With SevenNet-0 (machine-learned potential), we obtain for PtNiAl$_2$ (P4/mmm, #123) (remark: doubtful: it relaxed to a cell whose proportions differ from the given one's by over 8%) a conventional cell volume (4 atoms) of 53.29 Å³.
With r2SCAN meta-GGA, we obtain for ZrNbF$_6$ (Fm$\bar{3}$m, #225) a conventional cell volume (32 atoms) of 574.8 Å³.